Computed values

Calculations on Sr2ZrFeO6 (space group Fm-3m, #225) with r2SCAN+rVV10 (remark: doubtful: the run may have ended in a false, metastable or unconverged electronic or spin state; other calculations of this phase find no net moment) yield a total magnetic moment of 2.00 μB/formula unit.
Calculations on LaMgGa4 (space group P6/mmm, #191) with r2SCAN yield a net moment of 0.00 μB/formula unit.
With r2SCAN, we obtain for Ta3N (space group R-3m, #166) a net magnetic moment of 0.00 μB per formula unit.
With r2SCAN, we obtain for TcPt3 (space group Pm-3m, #221) (remark: the magnetic order is undecided) a total magnetization per formula unit of 3.34 μB.
Calculations on YHSe (space group P-6m2, #187) with HSE06 yield a total magnetic moment of 0.00 μB/formula unit.
With PBE, we obtain for HfZrVSe6 (space group P3m1) (remark: another spin order may be lower) a total magnetic moment of 1.89 μB per formula unit.
With WC, we obtain for Ti3VCo8Sn4 (space group Pm-3m, #221) (remark: doubtful: the smearing may have much effect on the result; another spin order may be lower) a net magnetic moment of 8.79 μB per formula unit.
Calculations on LiPtFeF6 (space group P-31c) with r2SCAN (remark: another spin order may be lower) yield a total magnetization per formula unit of 3.00 μB.
With PBE, we obtain for Co3Al (space group P-3m1) a magnetic moment per formula unit of 0.00 μB.
With LDA, we obtain for U2Rh2In (space group P4/mbm) (remark: other calculations of this phase find no net moment) a total magnetic moment of 1.92 μB/formula unit.
Calculations on Ca3B7C13 (space group Pmm2, #25) with r2SCAN yield a magnetic moment of 0.00 μB/formula unit.
Calculations on MnFe15 (space group Pm-3m, #221) with PBEsol+SOC yield a magnetic moment of 35.30 μB/formula unit.
With r2SCAN+rVV10, we obtain for BaNb2O6 (space group Pbam, #55) a total magnetic moment of 0.00 μB/formula unit.
With r2SCAN, we obtain for CsCoO2 (space group I-42d) a net moment of 0.00 μB/formula unit.
Calculations on Sr2MnNF5 (space group C2/m, #12) with r2SCAN+U yield a net magnetic moment of 0.00 μB/formula unit.
With PBEsol, we obtain for PtPdNi2 (space group C2/m) (remark: another spin order may be lower) a total magnetic moment per formula unit of 2.08 μB.